Computed values

formula  space group  method  remark  result
OsVF6  P-1  r2SCAN+U  -  largest atomic magnetic moment 1.70 Bohr magnetons; saturation magnetization 0.12 T
ZnFe2TcO6  R3  r2SCAN meta-GGA  -  largest atomic magnetic moment 3.79 Bohr magnetons; saturation magnetization 0.22 T
K2CuP2O7  P-42_1m  r2SCAN+rVV10  -  largest atomic magnetic moment 0.69 Bohr magnetons; saturation magnetization 0.00 T; energy gain of the FM state over the most stable alternative spin configuration -12 meV per magnetic atom
Sr5La2Mn2O10  R-3m  r2SCAN+U  -  largest atomic magnetic moment 4.13 Bohr magnetons; saturation magnetization 0.00 T; energy gain of the FM state over the most stable alternative spin configuration -68 meV per magnetic atom
Lu3Ni2TaO9  P2_1/c  r2SCAN+U  -  largest atomic magnetic moment 1.67 Bohr magnetons; saturation magnetization 0.00 T; energy gain of the FM state over the most stable alternative spin configuration -31 meV per magnetic atom
GdCuOSe  P4/nmm  r2SCAN meta-GGA  -  largest atomic magnetic moment 6.84 Bohr magnetons; saturation magnetization 0.00 T; energy gain of the FM state over the most stable alternative spin configuration -4 meV per magnetic atom
Mn2RhSb3  P6322  r2SCAN meta-GGA  -  largest atomic magnetic moment 3.77 Bohr magnetons; saturation magnetization 0.00 T; modulus of the electron spin polarization P(E_F) 0.0 %; energy gain of the FM state over the most stable alternative spin configuration -7.1 meV per magnetic atom
SrFeRhAs2  I-4m2  r2SCAN meta-GGA  -  largest atomic magnetic moment 2.79 Bohr magnetons; saturation magnetization 0.00 T; modulus of the electron spin polarization P(E_F) 0.0 %; energy gain of the FM state over the most stable alternative spin configuration -234 meV per magnetic atom
MgFeTi2O6  R3  DFT (PBE)  -  largest atomic magnetic moment 3.27 Bohr magnetons; saturation magnetization 0.44 T; modulus of the electron spin polarization P(E_F) 100 %; energy gain of the FM state over the most stable alternative spin configuration 5 meV per magnetic atom
Rb4Cu2Fe4O9  P-1  r2SCAN+rVV10  -  largest atomic magnetic moment 3.49 Bohr magnetons; saturation magnetization 0.00 T; energy gain of the FM state over the most stable alternative spin configuration -435 meV per magnetic atom
CsPuCl6  Pmmn  r2SCAN meta-GGA  the magnetic order is undecided  largest atomic magnetic moment 3.14 Bohr magnetons; saturation magnetization 0.00 T; energy gain of the FM state over the most stable alternative spin configuration 0.0 meV per magnetic atom
double perovskite Ba2SmIrO6  -  DFT (PBE)  4f moments left out  largest atomic magnetic moment 0.83 Bohr magnetons; saturation magnetization 0.15 T; modulus of the electron spin polarization P(E_F) 100 %; energy gain of the FM state over the most stable alternative spin configuration 27 meV per magnetic atom